| formula | symmetry | functional | result |
|---|---|---|---|
| TiTaGeSi3 | #21 | r2SCAN+rVV10 | conventional cell volume (Z = 4) 350.2 Å³; volume per atom 14.59 Å³ |
| LuScAsTe | R3m | LAK | conventional cell volume (hexagonal axes, 12 atoms) 298.5 Å³ |
| BaTa2As2O11 | #166 | r2SCAN meta-GGA | conventional cell volume (hexagonal axes) 746.4 Å³; number of formula units Z 3; volume per atom 15.55 Å³ |
| TaMnCo2As2 | #122 | DFT (PBE) | conventional cell volume (Z = 4) 362.6 Å³ |
| KCdI2Br | #123 | vdW-DF-cx | conventional cell volume 189.6 Å³; number of formula units Z 1 |
| ordered W2Si0.5Ge2.5 | #44 | PET-OMAD-S (machine-learned potential) | conventional cell volume (20 atoms) 397.8 Å³; volume per atom 19.89 Å³ |
| ScNi3B2 | #191 | MS-B86bl | conventional cell volume 62.25 Å³; number of formula units Z 1; volume per atom 10.38 Å³ |
| TiNbGe | #189 | MS2 | conventional cell volume (Z = 3) 146.2 Å³; volume per atom 16.24 Å³ |
| WB2 | #166 | DFT (PBEsol) | conventional cell volume (hexagonal axes, Z = 6) 163.3 Å³ |
| Cs4Sn3PbBr12 | Im-3m | r2SCAN meta-GGA | conventional cell volume (Z = 2) 1606 Å³ |
| InAlS2 | #140 | DFT (PBEsol) | conventional cell volume 353.6 Å³; number of formula units Z 4 |
| orthorhombic PtGe | - | HSEsol | conventional cell volume 127.0 Å³; number of atoms in the cell 8 |
| Ga3AlN2As2 | P3m1 | HSE06 hybrid DFT | conventional cell volume 131.0 Å³; number of atoms in the cell 8 |
| BaMg2Se3 | #71 | r2SCAN+rVV10 | conventional cell volume (12 atoms) 313.3 Å³ |
| cubic perovskite MgTiO3 | - | MACE-MPA-0+D3(BJ) (machine-learned potential) | conventional cell volume 55.87 Å³; number of atoms in the cell 5 |
| Ba2YAuO6 | #225 | PET-MAD-S 1.6+D3(BJ) (machine-learned potential) | conventional cell volume (40 atoms) 587.0 Å³; volume per atom 14.67 Å³ |